Simulation summary

monoclinic CaLa₂NbO₆ in No. 14 / PBE / cell volume V 289.8 Å³ / number of formula units Z 2
orthorhombic TiTaC in No. 74 / PET-OMAD-S (machine-learned potential) / unit cell volume (24 atoms) 320.5 Å³
wurtzite InP in P63mc / r2SCAN / unit-cell volume (4 atoms) 103.0 Å³
tetragonal PdBe₁₆Sn₁₅As₃₂ in No. 81 / r2SCAN / conventional cell volume (64 atoms) 1410 Å³
AuCu3-type ScIn₃ / r2SCAN / volume of the conventional unit cell 90.64 Å³ / number of atoms in the cell 4
tetragonal RbScFeN₂ in No. 115 / PBE (remark: not the ground state) / unit cell volume 97.09 Å³ / number of atoms in the cell 5
NbRuCu in I4mm / r2SCAN / volume of the conventional unit cell (Z = 2) 87.22 Å³
cubic CoNiAl₂ in No. 225 / optB88-vdW / cell volume (16 atoms) 189.2 Å³
rhombohedral KPuO₂ in No. 166 / r2SCAN / unit cell volume (hexagonal axes) 208.6 Å³ / number of atoms in the cell 12
CsBaCO3F in P-6m2 / SevenNet-l3i5 (machine-learned potential) / unit cell volume 144.6 Å³ / number of atoms in the cell 7 / volume per atom 20.66 Å³
ScZrGe2As2 in P4mm / MACE-MPA-0 (machine-learned potential) / unit cell volume 113.4 Å³ / number of atoms in the cell 6
rhombohedral Mg₂Pd₃Sb₂ in No. 160 / r2SCAN / cell volume V (hexagonal axes) 393.8 Å³ / number of atoms in the cell 21